Simulation summary

Formula	Symmetry	Functional	Remark	Result
pavonite (Bi3AgS5)	-	HSE06 + SOC	-	equilibrium electron-hole pair density of the undoped crystal at room temperature 6.6e+13 per cm³; equilibrium electron-hole pair density of the undoped crystal at 600 K 9.9e+16 per cm³; equilibrium electron-hole pair density of the undoped crystal at 900 K 1.7e+18 per cm³
CoGeS	P21/c	r²SCAN + SOC	The undoped crystal's own electrons and holes change the coefficient by 10 μV/K or more up to 10¹⁸ per cm³ at 300 K, up to 10²⁰ at 600 K and up to 10²⁰ at 900 K, and the second set's often at heavier doping and lower temperature too. Those values hang on the gap, and on giving electrons and holes the same relaxation time. r2SCAN usually makes a gap too narrow. HSE06 gives these bands a gap of 0.39 eV	equilibrium electron-hole pair density of the undoped crystal at room temperature 1.5e+18 per cm³; equilibrium electron-hole pair density of the undoped crystal at 600 K 3.5e+19 per cm³; equilibrium electron-hole pair density of the undoped crystal at 900 K 1.4e+20 per cm³
Ag3PO4	#121	HSE06 + SOC	-	equilibrium electron-hole pair density of the undoped crystal at 900 K 5e+15 per cm³
KCu3Se2	C2/m	r²SCAN + SOC	The undoped crystal's own electrons and holes change the coefficient by 10 μV/K or more up to 10¹⁹ per cm³ at 600 K and up to 10²⁰ at 900 K, and the second set's often at heavier doping and lower temperature too. Those values, of which some even have their sign reversed, hang on the gap, and on giving electrons and holes the same relaxation time. r2SCAN usually makes a gap too narrow. HSE06 gives these bands a gap of 1.02 eV	equilibrium electron-hole pair density of the undoped crystal at room temperature 1e+16 per cm³; equilibrium electron-hole pair density of the undoped crystal at 600 K 1.2e+18 per cm³; equilibrium electron-hole pair density of the undoped crystal at 900 K 7.6e+18 per cm³
ordered CdSnSb1.5P0.5	#5	HSE06 + SOC	-	equilibrium electron-hole pair density of the undoped crystal at room temperature 5.6e+15 per cm³; equilibrium electron-hole pair density of the undoped crystal at 600 K 2.5e+17 per cm³; equilibrium electron-hole pair density of the undoped crystal at 900 K 1.3e+18 per cm³
Ca2As	#139	HSE06 + SOC	-	equilibrium electron-hole pair density of the undoped crystal at room temperature 5.9e+16 per cm³; equilibrium electron-hole pair density of the undoped crystal at 600 K 6.3e+18 per cm³; equilibrium electron-hole pair density of the undoped crystal at 900 K 3.5e+19 per cm³
ordered AgInTe0.5Se1.5	#5	HSE06 + SOC	-	equilibrium electron-hole pair density of the undoped crystal at 600 K 2.8e+15 per cm³; equilibrium electron-hole pair density of the undoped crystal at 900 K 9.6e+16 per cm³
ScCuTe2	#160	HSE06 + SOC	-	equilibrium electron-hole pair density of the undoped crystal at room temperature 7.1e+15 per cm³; equilibrium electron-hole pair density of the undoped crystal at 600 K 1.1e+18 per cm³; equilibrium electron-hole pair density of the undoped crystal at 900 K 7.8e+18 per cm³